First-principles data

At the r2SCAN meta-GGA level, Ni$_4$IrPt$_4$ in I4/mmm, no. 139 shows an interband ε$_2$ at 0.5 eV of 135, an interband ε$_2$ at 0.75 eV of 91, an interband ε$_2$ at 1 eV of 58, an interband ε$_2$ at 1.25 eV of 44, an interband ε$_2$ at 1.5 eV of 39 and an interband ε$_2$ at 2 eV of 28. According to r2SCAN meta-GGA, Au3Sn2 in P-3m1 has an interband ε$_2$ at 0.5 eV of 52, an interband ε$_2$ at 0.75 eV of 63, an interband ε$_2$ at 1 eV of 41, an interband ε$_2$ at 1.25 eV of 44, an interband ε$_2$ at 1.5 eV of 38 and an interband ε$_2$ at 2 eV of 25. According to r2SCAN meta-GGA, LaRhAs in P63/mmc has an interband ε$_2$ at 3 eV of 12 and an interband ε$_2$ at 5 eV of 7.9. According to r2SCAN meta-GGA, Zr$_9$Ni$_2$P$_4$ in P4/mbm, no. 127 has an interband ε$_2$ at 0.5 eV of 77, an interband ε$_2$ at 0.75 eV of 46, an interband ε$_2$ at 1 eV of 30, an interband ε$_2$ at 1.25 eV of 24, an interband ε$_2$ at 1.5 eV of 22 and an interband ε$_2$ at 2 eV of 19. At the r2SCAN meta-GGA level, HfNbSi in P4/nmm, no. 129 shows an interband ε$_2$ at 0.5 eV of 38, an interband ε$_2$ at 0.75 eV of 39, an interband ε$_2$ at 1 eV of 34, an interband ε$_2$ at 1.25 eV of 33, an interband ε$_2$ at 1.5 eV of 27 and an interband ε$_2$ at 2 eV of 20. At the r2SCAN meta-GGA level, LaIrGe in P6$_3$/mmc, no. 194 shows an interband ε$_2$ at 3 eV of 12 and an interband ε$_2$ at 5 eV of 7.2. At the r2SCAN meta-GGA level, C14 Laves phase YbMg$_2$ shows an interband ε$_2$ at 0.5 eV of 156, an interband ε$_2$ at 0.75 eV of 75, an interband ε$_2$ at 1 eV of 46, an interband ε$_2$ at 1.25 eV of 27, an interband ε$_2$ at 1.5 eV of 15 and an interband ε$_2$ at 2 eV of 5.7. At the r2SCAN meta-GGA level, Ti$_2$Ru$_3$Si in Cmmm, no. 65 shows an interband ε$_2$ at 3 eV of 30 and an interband ε$_2$ at 5 eV of 15. At the r2SCAN meta-GGA level, Sr$_2$TaNbO$_6$ in Fm-3m, no. 225 shows an interband ε$_2$ at 0.5 eV of 0.87, an interband ε$_2$ at 0.75 eV of 0.24, an interband ε$_2$ at 1 eV of 0.09, an interband ε$_2$ at 1.25 eV of 0.04, an interband ε$_2$ at 1.5 eV of 0.02 and an interband ε$_2$ at 2 eV of 0.49. At the r2SCAN+rVV10 level, YTe$_2$Se in Cmcm, no. 63 shows an interband ε$_2$ at 0.5 eV of 13, an interband ε$_2$ at 0.75 eV of 16, an interband ε$_2$ at 1 eV of 11, an interband ε$_2$ at 1.25 eV of 5.0, an interband ε$_2$ at 1.5 eV of 3.1 and an interband ε$_2$ at 2 eV of 1.8. According to r2SCAN meta-GGA, ScMgAu$_4$Al$_2$ in R-3m, no. 166 has an interband ε$_2$ at 3 eV of 9.8 and an interband ε$_2$ at 5 eV of 5.3. At the r2SCAN meta-GGA level, FePdAl$_2$ in P4/mmm, no. 123 shows an interband ε$_2$ at 3 eV of 9.4 and an interband ε$_2$ at 5 eV of 9.9. According to r2SCAN meta-GGA, Pt$_4$Sb in Imma, no. 74 has an interband ε$_2$ at 0.5 eV of 65, an interband ε$_2$ at 0.75 eV of 55, an interband ε$_2$ at 1 eV of 44, an interband ε$_2$ at 1.25 eV of 35, an interband ε$_2$ at 1.5 eV of 37 and an interband ε$_2$ at 2 eV of 31. According to r2SCAN meta-GGA, Sc6Ge2TeS3 in C2/m has an interband ε$_2$ at 0.5 eV of 5.0, an interband ε$_2$ at 0.75 eV of 14, an interband ε$_2$ at 1 eV of 13, an interband ε$_2$ at 1.25 eV of 12, an interband ε$_2$ at 1.5 eV of 12 and an interband ε$_2$ at 2 eV of 12. According to r2SCAN meta-GGA, Ba$_3$In$_2$Al$_2$ in C2/m, no. 12 has an interband ε$_2$ at 0.5 eV of 29, an interband ε$_2$ at 0.75 eV of 25, an interband ε$_2$ at 1 eV of 21, an interband ε$_2$ at 1.25 eV of 19, an interband ε$_2$ at 1.5 eV of 18 and an interband ε$_2$ at 2 eV of 12. At the r2SCAN meta-GGA level, Ti2V3Mn in R-3m shows an interband ε$_2$ at 0.5 eV of 75, an interband ε$_2$ at 0.75 eV of 57, an interband ε$_2$ at 1 eV of 40, an interband ε$_2$ at 1.25 eV of 39, an interband ε$_2$ at 1.5 eV of 39 and an interband ε$_2$ at 2 eV of 38. According to r2SCAN meta-GGA, Sr$_2$Pt$_4$AuSn$_3$ in P-4m2, no. 115 has an interband ε$_2$ at 0.5 eV of 69, an interband ε$_2$ at 0.75 eV of 45, an interband ε$_2$ at 1 eV of 23, an interband ε$_2$ at 1.25 eV of 20, an interband ε$_2$ at 1.5 eV of 17 and an interband ε$_2$ at 2 eV of 10. According to r2SCAN meta-GGA, Ti$_3$RhGa$_2$ in P4/mmm, no. 123 has an interband ε$_2$ at 0.5 eV of 36, an interband ε$_2$ at 0.75 eV of 40, an interband ε$_2$ at 1 eV of 38, an interband ε$_2$ at 1.25 eV of 34, an interband ε$_2$ at 1.5 eV of 28 and an interband ε$_2$ at 2 eV of 22. At the r2SCAN meta-GGA level, PrNi$_9$Si$_2$ in I4$_1$/amd, no. 141 shows an interband ε$_2$ at 0.5 eV of 88, an interband ε$_2$ at 0.75 eV of 72, an interband ε$_2$ at 1 eV of 58, an interband ε$_2$ at 1.25 eV of 46, an interband ε$_2$ at 1.5 eV of 38 and an interband ε$_2$ at 2 eV of 23. According to r2SCAN meta-GGA, Ni$_2$CuZn in P4/mmm, no. 123 has an interband ε$_2$ at 3 eV of 9.5 and an interband ε$_2$ at 5 eV of 11. At the r2SCAN meta-GGA level, YNi5Al7 in Imm2 shows an interband ε$_2$ at 3 eV of 15 and an interband ε$_2$ at 5 eV of 11. At the r2SCAN meta-GGA level, Sc$_3$Pd$_2$PtGa$_3$ in P-62m, no. 189 shows an interband ε$_2$ at 3 eV of 13 and an interband ε$_2$ at 5 eV of 8.1. According to r2SCAN meta-GGA, YPt$_4$Zn in F-43m, no. 216 has an interband ε$_2$ at 0.5 eV of 55, an interband ε$_2$ at 0.75 eV of 51, an interband ε$_2$ at 1 eV of 49, an interband ε$_2$ at 1.25 eV of 32, an interband ε$_2$ at 1.5 eV of 19 and an interband ε$_2$ at 2 eV of 23. According to r2SCAN meta-GGA, Zr$_3$Zn$_2$Al$_4$ in C2/m, no. 12 has an interband ε$_2$ at 0.5 eV of 27, an interband ε$_2$ at 0.75 eV of 22, an interband ε$_2$ at 1 eV of 20, an interband ε$_2$ at 1.25 eV of 21, an interband ε$_2$ at 1.5 eV of 20 and an interband ε$_2$ at 2 eV of 18. According to r2SCAN meta-GGA, Y8C3NS4 in R-3m has an interband ε$_2$ at 0.5 eV of 0.40, an interband ε$_2$ at 0.75 eV of 0.12, an interband ε$_2$ at 1 eV of 0.05, an interband ε$_2$ at 1.25 eV of 0.30, an interband ε$_2$ at 1.5 eV of 1.9 and an interband ε$_2$ at 2 eV of 5.5. According to r2SCAN meta-GGA, BaMg$_9$Au$_3$ in C2/m, no. 12 has an interband ε$_2$ at 3 eV of 6.6 and an interband ε$_2$ at 5 eV of 2.8. At the r2SCAN meta-GGA level, ZrFe$_4$In in F-43m, no. 216 shows an interband ε$_2$ at 0.5 eV of 112, an interband ε$_2$ at 0.75 eV of 75, an interband ε$_2$ at 1 eV of 34, an interband ε$_2$ at 1.25 eV of 28, an interband ε$_2$ at 1.5 eV of 23 and an interband ε$_2$ at 2 eV of 28. At the r2SCAN meta-GGA level, NiInGe in F-43m, no. 216 shows an interband ε$_2$ at 3 eV of 9.9 and an interband ε$_2$ at 5 eV of 11. According to r2SCAN meta-GGA, Hf$_4$TaC$_5$ in R-3m, no. 166 has an interband ε$_2$ at 3 eV of 10 and an interband ε$_2$ at 5 eV of 9.8. At the r2SCAN meta-GGA level, MnB$_2$ in Immm, no. 71 shows an interband ε$_2$ at 3 eV of 19 and an interband ε$_2$ at 5 eV of 13. At the r2SCAN meta-GGA level, CuAg$_{12}$In$_3$ in P4/mmm, no. 123 shows an interband ε$_2$ at 0.5 eV of 75, an interband ε$_2$ at 0.75 eV of 43, an interband ε$_2$ at 1 eV of 26, an interband ε$_2$ at 1.25 eV of 18, an interband ε$_2$ at 1.5 eV of 8.6 and an interband ε$_2$ at 2 eV of 5.1. According to r2SCAN meta-GGA, YSc$_2$Mg$_6$ in P6/mmm, no. 191 has an interband ε$_2$ at 3 eV of 7.2 and an interband ε$_2$ at 5 eV of 5.4.